Ge2NiSe4 (No. 10), gap: HSE06, wavelength: 1550, thickness: 500 by PBE with spin-orbit coupling, by independent particles and with the shift to HSE06's gap, where absorption reaches 1 per μm (remark: by direct transitions alone, 0.74 eV above the indirect gap) → E(α = 1 μm⁻¹) with SOC 2.02 eV
Ga2InSe3 (No. 8), gap: HSE06, wavelength: 589, thickness: 500 by r2SCAN with spin-orbit coupling, by independent particles and with the shift to HSE06's gap, where absorption reaches 1 per μm → E(α = 1 μm⁻¹) with SOC 1.48 eV